Computed values

C17H13F3N2O3S in P-1 by r2SCAN+rVV10 => energy above hull 394 meV/atom, cohesive energy 4.97 eV/atom, density 1.52 g/cm³
Os2DySi2(101) in I4/mmm, Dy termination above Os by r²SCAN => work function 3.16 eV